{"compound": "Ti4C3N", "space_group": "R-3m", "method": "GFN1-xTB (tight binding)", "volume of the conventional unit cell (hexagonal axes, Z = 3) [Å³]": 231.9, "volume per atom [Å³]": 9.665}
{"compound": "Hf2GaC", "space_group": "R-3m", "method": "r²SCAN", "cell volume (hexagonal axes, 24 atoms) [Å³]": 388.6}